Compound  Symmetry  Functional  Unit cell volume (5 atoms) [Å³]
YAg3P  P4mm  WC  96.24